r²SCAN+rVV10 run on hexagonal EuCl2 (P-62m, No. 189) finished: unit cell volume = 218.4 Å³, number of atoms in the cell = 9
DFT (PBEsol) run on B2 AlTi finished: unit cell volume (Z = 1) = 31.44 Å³